Simulation summary

* Co3CuAl2 in #156: PBEsol+DMFT Sommerfeld parameter γ 43.206 mJ/(mol K²)
* VNi5Ga4 in #123: DFT-r2SCAN hull distance 53 meV per atom, cohesive energy per atom 4.25 eV atom⁻¹, DOS at EF 0.51 per eV per atom, band value of the electronic specific heat coefficient 12.1 mJ/(mol K²), mass density 8.65 g/cc
* bcc V: PBEsol+DMFT Sommerfeld parameter γ 5.556 mJ/(mol K²); vs measured: Sommerfeld coefficient = 9.82 mJ/(mol K²)
* V2W3Mo3 in #71: DFT-r2SCAN hull distance 38 meV per atom, cohesive energy per atom 6.34 eV atom⁻¹, DOS at EF 0.48 per eV per atom, band value of the electronic specific heat coefficient 8.96 mJ/(mol K²), mass density 12.91 g/cc, DFT+SOC formation energy -0.060 eV atom⁻¹
* Ti5Fe7 in #164: DFT-r2SCAN hull distance 55 meV per atom, cohesive energy per atom 4.84 eV atom⁻¹, DOS at EF 0.60 per eV per atom, band value of the electronic specific heat coefficient 17.0 mJ/(mol K²), mass density 6.39 g/cc
* Sr2Ca6P in Fm-3m: DFT-r2SCAN hull distance 71 meV per atom, cohesive energy per atom 2.47 eV atom⁻¹, DOS at EF 0.69 per eV per atom, band value of the electronic specific heat coefficient 14.58 mJ/(mol K²), mass density 1.97 g/cc
* Co2Cu2Al in I4/mmm, (001) surface, 14.2 Å film: PBEsol+DMFT Sommerfeld parameter γ 30.110 mJ/(mol K²)
* WMo11 in Immm: DFT-r2SCAN hull distance 1 meV per atom, cohesive energy per atom 5.83 eV atom⁻¹, DOS at EF 0.53 per eV per atom, band value of the electronic specific heat coefficient 14.9 mJ/(mol K²), mass density 10.96 g/cc, DFT+SOC formation energy 0.002 eV atom⁻¹
* SrRu2S5 in #36: PET-MAD, harmonic, at constant volume, on a structure that the potential relaxed and DFT didn't constant-volume heat capacity CV at 298 K (MLIP, harmonic approximation) 175.2 J/(mol K)
* Pt3Pd2Cu in #164: PBEsol+DMFT Sommerfeld parameter γ 21.576 mJ/(mol K²)
* Co2Cu5 in C2/m, (100) surface, 8.2 Å film: PBEsol+DMFT Sommerfeld parameter γ 108.50 mJ/(mol K²)
* La3Ir4Zn7 in #12: DFT-r2SCAN hull distance 50 meV per atom, cohesive energy per atom 4.13 eV atom⁻¹, DOS at EF 0.44 per eV per atom, band value of the electronic specific heat coefficient 14.4 mJ/(mol K²), mass density 10.37 g/cc, DFT+SOC formation energy -0.508 eV atom⁻¹